Simulation summary

According to rVV10, Ge2 Rh2 U1 (space group I4/mmm, tetragonal) has a unit-cell volume (Z = 2) of 181.8 Å³. At the vdW-DF-C09 level, Al3 P1 Sb2 (space group P3m1, trigonal) shows a unit-cell volume of 160.0 Å³, a number of formula units Z of 1 and a volume per atom of 26.66 Å³. At the GGA-PBEsol level, Ga4AlP4As (space group Imm2) shows a unit-cell volume of 412.8 Å³ and a number of atoms in the cell of 20. At the r²SCAN level, Co1 Fe2 N1 Pd1 (space group P4/mmm, tetragonal) shows a unit-cell volume of 56.25 Å³ and a number of atoms in the cell of 5.